Calculated properties

## Ca2AmNbO6 (Pc)
r2SCAN meta-GGA results
electron effective mass in a direction tilted 2 degrees from the perpendicular to the ab plane: 4.8 m_0
effective mass of electrons along the crystallographic b axis: 7.8 m_0
electron effective mass in a direction tilted 2 degrees from the a axis: 20 m_0